DFT-r2SCAN predicts that MgHgSi (space group #216) has a net magnetic moment of 0.00 μB per formula unit.

DFT-PBE gives rhenium trioxide (space group #191) a net magnetic moment of 0.33 μB per formula unit.

DFT (LDA) predicts that YZr$_{2}$Co$_{4}$Zn (space group #166) (remark: another spin order may be lower) has a net magnetic moment of 0.86 μB per formula unit.

PBEsol+SOC gives U2RuGa8 (space group P4/mmm) (remark: not the ground state; doubtful) a net magnetic moment of 2.21 μB per formula unit.

PBE+U predicts that ScMn$_{2}$NbO$_{6}$ (space group #146) has a net magnetic moment of 0.00 μB per formula unit.

PBEsol+U predicts that Li$_{4}$Co$_{7}$O$_{16}$ (space group #4) (remark: another spin order may be lower) has a net magnetic moment of 11.00 μB per formula unit.

DFT-r2SCAN predicts that trivanadium tetrasulfide (space group #12) (remark: doubtful: the run may have ended in a false, metastable or unconverged electronic or spin state; other calculations of this phase find no net moment) has a net magnetic moment of 2.03 μB per formula unit.

r2SCAN+rVV10 predicts that mullite-type BiMn$_{2}$O$_{5}$ (remark: in its own antiferromagnetic order) has a net magnetic moment of 0.00 μB per formula unit.

r2SCAN+U gives Mn3Sb(PO4)4 (space group Cm) a net magnetic moment of 0.00 μB per formula unit.

DFT-r2SCAN gives potassium ferrite (space group #122) a net magnetic moment of 0.00 μB per formula unit.

r2SCAN+rVV10 gives Bi$_{2}$Sn$_{2}$O$_{5}$ (space group #115) a net magnetic moment of 0.00 μB per formula unit.

DFT-r2SCAN gives Na$_{2}$P (space group #12) a net magnetic moment of 0.00 μB per formula unit.

r2SCAN+rVV10 predicts that RuSnSi$_{2}$As$_{5}$ (space group #99) has a net magnetic moment of 0.00 μB per formula unit.

DFT-r2SCAN predicts that BaPtIn$_{4}$ (space group #63) has a net magnetic moment of 0.00 μB per formula unit.

DFT-r2SCAN gives CaScMn$_{2}$Ge$_{2}$ (space group #164) (remark: another spin order may be lower) a net magnetic moment of 7.40 μB per formula unit.

r2SCAN+rVV10 gives ZnPdF6 (space group R-3) a net magnetic moment of 0.00 μB per formula unit.